We ran optB88-vdW on CsCl-type MgAu and found that its bulk modulus K is 86 GPa.

When WFeP (Pnma, No. 62) is calculated with PBE, the ρ is 12.33 g/cm^3, the energy above the lowest-energy combination of other phases is -35 meV atom⁻¹, the cohesive energy of the solid is 6.05 eV/atom and the Fermi-level density of states is 0.77 per eV per atom.

When LiAs3O4Cl2 (Pc, No. 7) is calculated with r2SCAN+rVV10, the ρ is 3.76 g/cm^3 and the cohesive energy of the solid is 3.87 eV/atom.

When TiIrAl (I4mm, No. 107) is calculated with PBE, the volume is 15 Å³ per atom.

We ran PBE on a sheet of ordered TiSe1.5S0.5 and found that its E_vac − E_VBM is 6.1 eV.

When TlBiS2 (R3m, No. 160) is calculated with r2SCAN, the net spin moment is 0.0 μ_B/atom.

We ran PBE on MnSiB (Pmn21, No. 31) (spin-paired calculation) and found that its ρ is 4.97 g/cm^3, its cohesive energy of the solid is 4.99 eV/atom and its Fermi-level density of states is 0.43 per eV per atom.

We ran PBEsol on B2AsN (Cm) and found that its static dielectric constant κ is 10.